Simulation summary

According to DFT-PBEsol, cubic MnPtAgGe (space group F-43m) (remark: another spin order may be lower) has a total magnetic moment of 4.12 μB per formula unit. According to DFT-r2SCAN, orthorhombic HfWRu (space group Pmma) has a total magnetic moment of 0.00 μB per formula unit. At the DFT-r2SCAN level, tetragonal LaRuSi (space group P4/nmm) shows a total magnetic moment of 0.00 μB per formula unit. According to r2SCAN+U, trigonal MnSi<sub>2</sub>B<sub>2</sub>O<sub>8</sub> (space group P-3) has a total magnetic moment of 0.00 μB per formula unit.